First-principles data

CoAgZn6 (space group Pmm2, #25) by r²SCAN + SOC -> m_orb(Co) for M ∥ b 0.082 Bohr magnetons, mL(Co) with spins along the c direction 0.085 Bohr magnetons
NbFeCoIn (space group F-43m, #216) by r²SCAN + SOC -> mL(Co) with spins along the c direction 0.064 Bohr magnetons, orbital moment of Fe for a-axis magnetisation 0.047 Bohr magnetons, orbital moment of Co for a-axis magnetisation 0.066 Bohr magnetons
Fe2CoSi (space group Pmmm, #47) by r²SCAN + SOC -> m_orb(Co) for M ∥ b 0.047 Bohr magnetons, mL(Co) with spins along the c direction 0.030 Bohr magnetons
Sr2CrSbO6 (space group I4/m) by r²SCAN + SOC -> mL(Cr) with spins along the c direction -0.031 Bohr magnetons